Q: What does r²SCAN+rVV10 give for KNa4Cl5 (C2/m)?
A: The heat of formation is -2.2 eV atom⁻¹.

Task: estimate the r²SCAN result for AlYCa₂O₅ (Ima2, No. 46).
Answer: heat of formation -3.4 eV atom⁻¹

Q: What does GGA-PBE give for TaTiGe₂ (R3̄m, No. 166)?
A: The heat of formation is -0.2 eV atom⁻¹.

Task: estimate the r²SCAN+rVV10 result for Pb₄CdCs₂ (C2, No. 5).
Answer: heat of formation -0.2 eV atom⁻¹

Q: What does r²SCAN give for Cs2HfF6 (C2/c)?
A: The heat of formation is -3.7 eV atom⁻¹.

Task: estimate the vdW-DF-cx result for ferroelectric lithium niobate (R3c, No. 161).
Answer: heat of formation -2.7 eV atom⁻¹
In experiments on it, the formation enthalpy is -1338 kJ/mol.

Q: What does r²SCAN give for spinel sodium tungstate?
A: The heat of formation is -2.3 eV atom⁻¹.
In the lab, it shows a formation enthalpy of -1541.8 kJ/mol (cubic, 298 K).

Q: What does r²SCAN+rVV10 give for CsSb₂Br₇ (I4/mmm, No. 139)?
A: The heat of formation is -0.9 eV atom⁻¹.

Task: estimate the r²SCAN result for CsAg2ZrF8 (P-1).
Answer: heat of formation -2.7 eV atom⁻¹

Q: What does r²SCAN+rVV10 give for BaNaSb (P6₃/mmc, No. 194)?
A: The heat of formation is -1.0 eV atom⁻¹.

Q: What does r²SCAN give for ScCoSi (P4/nmm)?
A: The heat of formation is -0.7 eV atom⁻¹.

Q: What does GGA-PBEsol give for Pd₂Sr₂H (P4/mmm, No. 123)?
A: The heat of formation is -0.5 eV atom⁻¹.

Task: estimate the r²SCAN result for SnSi₃ (P4̄m2, No. 115).
Answer: heat of formation 0.1 eV atom⁻¹

Q: What does r²SCAN give for NdFeNi3B (Cmmm)?
A: The heat of formation is -0.3 eV atom⁻¹.

Task: estimate the r²SCAN result for UPdAs (C2/m).
Answer: heat of formation -0.9 eV atom⁻¹

Q: What does LAK give for CuAl (P4/nmm, No. 129) (remark: doubtful: it includes the strain energy of another functional's geometry)?
A: The heat of formation is -0.1 eV atom⁻¹.
Experiment gives CuAl (η2, C2/m) a formation enthalpy of -39.9 kJ/mol.